Simulation summary

Q: What does r2SCAN meta-GGA give for Ca2AgSi2 (Cmcm, no. 63)?
A: The unit-cell volume is 457.0 Å³ and the number of formula units Z is 4.

Q: What does r2SCAN meta-GGA give for NbV2W9 (Immm)?
A: The unit-cell volume (Z = 2) is 374.3 Å³.

Task: estimate the HSE06 hybrid DFT result for ZrV2N3 (P4/nmm, no. 129).
Answer: unit-cell volume 118.4 Å³, number of atoms in the cell 12 and volume per atom 9.863 Å³

Q: What does DFT-LDA give for Nb7Mo (I4/mmm, no. 139)?
A: The unit-cell volume (16 atoms) is 270.4 Å³.